Crystal	Space group	System	Functional	Remark	Result
B2 NiMn	Pm-3m	indium replacing nickel (In(Ni)), sublattice concentration 1/16	r2SCAN	-	density of states within about 0.4 eV of the Fermi level 0.491 states/eV per atom; spin polarisation near the Fermi level -36.60 %; largest spin moment on one atom 3.903 μB
Rb3NaIr2O9	P63/mmc	-	r2SCAN	-	electrons per atom (filled shells, Rb 4p) 6.0; band centre from the Fermi level (filled shells, Rb 4p) -9.75 eV; electrons per atom (filled shells, Ir 5d) 5.9; band centre from the Fermi level (filled shells, Ir 5d) -6.04 eV; electrons per atom (filled shells, O 2p) 4.8; band centre from the Fermi level (filled shells, O 2p) -3.30 eV
Rb2Tl3InCl6	C2/m	-	r²SCAN+rVV10	-	band centre from the valence band top (filled shells, In 5s) -2.22 eV; electrons per atom (filled shells, In 5p) 0.8; electrons per atom (filled shells, Cl 3p) 5.6; band centre from the valence band top (filled shells, Cl 3p) -2.47 eV
4H-SiC	P63mc	H on C's site, site 2a at 0 0 0.19, in the growth that favours it most	r²SCAN with HSE06 band edges	further charges may be stable	formation energy with Fermi level at valence band top (charge -3) 14.91 eV
InGaAs2(112) [zincblende (110)] on AlAs(110)	-	-	r²SCAN+rVV10	-	work of separation 1.73 J/m²; shortest distance across 2.43 Å; interface dipole -0.03 eV
D019 Mn3Ge	-	-	r2SCAN	-	absorption of a small sphere in water (400 to 700 nm) 14 μm²/μm³; absorption of a small sphere in water (700 to 1350 nm) 5.2 μm²/μm³
La6Sn3N2	I4/mmm	-	r2SCAN	-	bulk modulus 56 GPa
Al4NP3	Amm2	biaxially strained by +0.75% in the (001) plane	HSE06	-	calculated smallest direct gap 0.333 eV
lithium aluminum ditelluride (LiAlTe2)	I-42d	silicon replacing aluminum (Si(Al)), Δμ at the growth limit of lowest defect ΔH_f	r²SCAN+rVV10 with HSE06 band edges	-	formation energy with Fermi level at valence band top (charge +1) -0.64 eV; formation energy with Fermi level at valence band top (charge 0) 1.25 eV; formation energy with Fermi level at valence band top (charge -1) 3.33 eV; formation energy with Fermi level at valence band top (charge -2) 6.64 eV; formation energy with Fermi level at valence band top (charge -3) 10.09 eV
HgCd3Te4	I-42m	lithium replacing mercury (Li(Hg)), Δμ at the growth limit of lowest defect ΔH_f	r²SCAN+rVV10 with HSE06 band edges	-	formation energy with Fermi level at valence band top (charge +1) 1.38 eV; formation energy with Fermi level at valence band top (charge 0) 0.77 eV; formation energy with Fermi level at valence band top (charge -1) 0.81 eV
V5W2Fe	I4/mmm	-	r²SCAN + spin-orbit coupling	-	orbital moments (spins along c, W) -0.005 μB; orbital moments (spins along a, W) -0.003 μB; orbital moments (spins along a, Fe) 0.049 μB
junction between ZnO and Cd0.125Zn0.875O, (0001) orientation, at the in-plane lattice constant of Cd0.125Zn0.875O	-	-	HSE06 + spin-orbit coupling	-	electron barrier from the first layer into the second -0.286 eV; calculated first layer's gap 2.479 eV; calculated second layer's gap 2.140 eV